* Sr4BiSbN (space group No. 63): r²SCAN+rVV10 total spin moment (SOC included) 0.00 μB per formula unit
* PbF2(111) with a Ru(0001) overlayer: r²SCAN+rVV10 (remark: this method failed a lab check: a work of adhesion's change between two substrates) separation work 0.90 J m⁻², effective work of adhesion min(W_sep, 2γ_metal) 0.90 J m⁻², Young contact angle θ_Y 136 degrees
* SmSF (space group No. 129), temp. 300 K: r2SCAN meta-GGA size of cubic forces relative to harmonic forces in per cent for classical thermal motion 14, percentage share of four-phonon interactions in the scattering of heat-conducting phonons 5, percentage contribution of tunneling to thermal conductivity 3
* rubidium copper nickel oxide (Rb2CuNiO4) (space group No. 43): r²SCAN+U formation energy per atom -1.08 eV per atom
* TiTaMoIr (space group F-43m): r2SCAN meta-GGA bulk elastic modulus 250 GPa
* aluminum vanadium bromide (Al2VBr8) (space group No. 15): r²SCAN+U+rVV10 separation of the two highest valence bands in the VBM spin channel 0.02 eV
* La3Rh2CuIn3 intermetallic (space group No. 189), (10-10) facet, 19.5 Å slab: vdW-DF2 work function φ 3.16 eV
* AuSbO4 (space group No. 9): r2SCAN meta-GGA c_V(298 K) 0.295 J/g·K
* Mg2HfGa intermetallic (space group No. 123): r2SCAN meta-GGA formation energy per atom -0.18 eV per atom
* NaSe2 (sodium tetraselenide) (space group No. 122), Bi-on-Se substitution (BiSe) (4-fold site), 1-in-32 replacement: r2SCAN meta-GGA energy of substitution 1.03 eV
* Ba5In4Te4S7 (space group No. 44): r²SCAN+rVV10 max. phonon frequency 356 cm-1, ω_LO,max at Γ 356 cm-1, mean phonon frequency 138 cm-1, Debye characteristic temperature from the first moment of the phonon spectrum 265 K, largest phonon DOS gap 22 cm-1, zero-point energy 25.7 meV per atom
* Na3SbS4 (sodium thioantimonate) (space group No. 217): PBEsol+D3(BJ) theoretical band-gap energy 1.80 eV
* molybdenum manganese bromide (MoMnBr5) (space group No. 15): DFT (PBEsol) (remark: doubtful) direction-averaged hole mass m_h (harmonic mean) 1.785 m0
* Pd5Au2Ga intermetallic (space group No. 139): r2SCAN meta-GGA (remark: metallic, and in good metals electrons carry most of the heat) Pugh's ratio B/G 4.65, longitudinal sound velocity 4.06 km/s, transverse wave speed c_T 1.66 km/s, average sound speed v_avg 1.88 km/s, Debye temperature 225 K, minimal lattice thermal conductivity (k_min) 0.66 W/(m·K)
* calcium silver bismuth telluride (CaAgBiTe3) (space group No. 11): r²SCAN+rVV10 shifted to the HSE06 gap theoretical absorption onset energy minus bandgap 0.38 eV, photon energy at which the direct absorption coefficient reaches 10 μm⁻¹ 2.08 eV, direct absorption coefficient at 589 nm 12 per μm, photovoltaic efficiency limit of a 0.5 μm film from direct optical transitions 20.9 %
* monoclinic gallium(III) selenide, Mg-on-Ga substitution (MgGa), 4a position with (x, y, z) = (0, 0.09, 0): r²SCAN with HSE06 band edges (remark: further charges may be stable) (0/−) CTL above the VBM 0.54 eV, (0/−) CTL below the CBM 1.57 eV